NiRh3 (space group Pm-3m, cubic) was studied in r²SCAN, where its density equals 11.61 g/cm³, its energy above competing phases equals 20 meV/atom, its cohesive energy equals 5.22 eV/atom and its states at Fermi level equals 0.94 per eV per atom.